DFT results

O6 Sn1 V2 (P4_2/mnm), element: O; harmonic phonons in HSE06 (with PBEsol+U's Born charges); ω_upper/ω_lower of the lowest phonon gap (HSE06, 1 if none): 1; vibrational zero-point energy (ZPE) with the HSE06 hybrid functional: 74.0 meV per atom; S_vib (298 K, HSE06): 145.8 J/(mol K); harmonic vibrational specific heat C_v at T = 298 K calculated with HSE06: 163.8 J/(mol K); HSE06 oxygen phonon band center: 464 cm-1; HSE06 mean force constant of O: 233 N/m
beryllium silicate (Be2SiO4) (I-42d); harmonic phonons in HSE06 (as a correction to r²SCAN's); ω_upper/ω_lower of the lowest phonon gap (HSE06, 1 if none): 1.01; vibrational zero-point energy (ZPE) with the HSE06 hybrid functional: 110.6 meV per atom; S_vib (298 K, HSE06): 59.5 J/(mol K); harmonic vibrational specific heat C_v at T = 298 K calculated with HSE06: 94.5 J/(mol K) [expt.: Be2SiO4 (phenacite, R-3): standard entropy 15.4 cal/(mol K) (298 K), heat capacity 22.84 cal/(mol K) (298 K)]
O6 Si2 Zr1 (P-31m); harmonic phonons in HSE06 (as a correction to r²SCAN's); ω_upper/ω_lower of the lowest phonon gap (HSE06, 1 if none): 1; vibrational zero-point energy (ZPE) with the HSE06 hybrid functional: 93.9 meV per atom; S_vib (298 K, HSE06): 102.6 J/(mol K); harmonic vibrational specific heat C_v at T = 298 K calculated with HSE06: 139.5 J/(mol K)
Li11 O6 (P6_3/mmc), element: O; harmonic phonons in HSE06 (as a correction to r²SCAN's, with PBEsol's Born charges); ω_upper/ω_lower of the lowest phonon gap (HSE06, 1 if none): 1; vibrational zero-point energy (ZPE) with the HSE06 hybrid functional: 79.2 meV per atom; S_vib (298 K, HSE06): 221 J/(mol K); harmonic vibrational specific heat C_v at T = 298 K calculated with HSE06: 299 J/(mol K); HSE06 oxygen phonon band center: 372 cm-1; HSE06 mean force constant of O: 145 N/m